- Ba(OH)Br (Pnma): r2SCAN meta-GGA total (electronic + ionic) dielectric constant 9
- monoclinic CdZn₂S₃ (Cc): HSE06 hybrid DFT calculated band gap 2.8 eV
- In2PaBr6 (P21/c): r2SCAN+rVV10 √⟨u_a²⟩ of Br at 298 K 0.211 angstrom, square root of the b-axis mean-square displacement of Br at 298 K 0.214 angstrom, u_rms,∥c(Br, 298 K) 0.199 angstrom
- monoclinic BiRuO₄ (C2/c), 600 K: r2SCAN meta-GGA frequency below which phonons contribute 50% of κL 58 cm⁻¹, frequency below which phonons contribute 90% of κL 288 cm⁻¹
- orthorhombic La₂PtAuGe₄ (Amm2): r2SCAN meta-GGA cell volume per atom 22 Å3/atom
- tetragonal Rh₂Pt₉Au (P4/mmm): r2SCAN + SOC hardness parameter κ 3.15, theoretical maximum energy product 27 kJ/m³, magnetic polarization J (spin only) 0.37 T
- ilmenite-type NaNbO₃ (R3̄): r2SCAN, of the electrons alone, at long wavelengths optical birefringence 0.385, index of refraction 1.936
- tetragonal La₃AgAl₂ (P4/mmm): r2SCAN meta-GGA single-crystal elastic constant C11 71.0 GPa, single-crystal elastic constant C12 30.6 GPa, single-crystal elastic constant C13 45.9 GPa, single-crystal elastic constant C33 74.5 GPa, single-crystal elastic constant C44 33.6 GPa, single-crystal elastic constant C66 44.8 GPa
- monoclinic Ba₃Pd₃Ga (C2/m): r2SCAN meta-GGA Ba 5d projected DOS at the Fermi level (states/eV per Ba atom) 0.44, Pd 4d projected DOS at the Fermi level (states/eV per Pd atom) 0.10, Ga 4s projected DOS at the Fermi level (states/eV per Ga atom) 0.066, Ga 4p projected DOS at the Fermi level (states/eV per Ga atom) 0.59
- tetragonal Ca₂Bi (I4/mmm): HSE06 hybrid DFT calculated min. direct gap 0.69 eV, calculated E_gap with SO coupling 0.45 eV, calculated direct band gap with SOC 0.70 eV
- kilchoanite (Ca₃Si₂O₇): r2SCAN meta-GGA (remark: signs depend on the cell's orientation) piezoelectric constant d15 -7.7 pC/N, piezoelectric constant d24 -0.6 pC/N, piezoelectric constant d31 -2.0 pC/N, piezoelectric constant d32 1.0 pC/N, piezoelectric constant d33 0.5 pC/N
- monoclinic In₄SiS₄ (Cc): r2SCAN+rVV10 b-axis hole mass mh,b 0.37 mₑ, hole eff. mass (4° from c) 0.77 mₑ, hole mass 4° off the bc-plane normal 3.3 mₑ